First-principles data

r²SCAN+rVV10 run on YNi4PSe4 (R-3m) (remark: the magnetic order is undecided) finished: net magnetic moment = 0.02 μB per atom